{"compound": "TaTiSi₂", "space_group": "R3̄m, rhombohedral", "method": "PET-OMat-S (machine-learned potential)", "conventional cell volume (hexagonal axes) [Å³]": 201.2, "number of atoms in the cell": 12}
{"compound": "BaAl₂TiO₆", "space_group": "R32, rhombohedral", "method": "MACE-MPA-0+D3(BJ) (machine-learned potential)", "conventional cell volume (hexagonal axes) [Å³]": 328.1, "number of formula units Z": 3}
{"compound": "LaCdGa", "space_group": "P63/mmc", "method": "r2SCAN+D3(BJ)", "conventional cell volume [Å³]": 151.1, "number of atoms in the cell": 6, "volume per atom [Å³]": 25.18}
{"compound": "Au₈Ge₂Bi", "space_group": "C2/m, monoclinic", "method": "r²SCAN", "conventional cell volume (Z = 2) [Å³]": 442.9}
{"compound": "NaAlSiS₄", "space_group": "I4̄, tetragonal", "method": "vdW-DF2", "conventional cell volume [Å³]": 343.8, "number of atoms in the cell": 14}
{"compound": "ZrSnSe₄", "space_group": "P3̄m1, trigonal", "method": "r²SCAN", "conventional cell volume (6 atoms) [Å³]": 163.9, "volume per atom [Å³]": 27.32}
{"compound": "Ba₂AgMg₄Al₃", "space_group": "P4̄m2, tetragonal", "method": "HSE06", "conventional cell volume (10 atoms) [Å³]": 276.6}
{"compound": "CuGeP2", "space_group": "I-42d", "method": "HSE06", "conventional cell volume [Å³]": 299.9, "number of atoms in the cell": 16}